First-principles data

* Zn6TeS4Se (#8): PET-OMAD-S+D3(BJ) (machine-learned potential) lowest ω_opt(Γ) (< 0 if imaginary) 53.45 cm-1
* Y-Ni-Al compound YNiAl3 (#62): r2SCAN Drude plasma frequency 3.6 eV, root-mean-square Fermi velocity 0.50 ×10⁶ m/s, total density of states at EF (spin up + spin down) 0.36 per eV per atom, λe-ph 0.26, transport EPC parameter 0.27, phonon energy at which the cumulative transport electron-phonon coupling reaches half its total 22 meV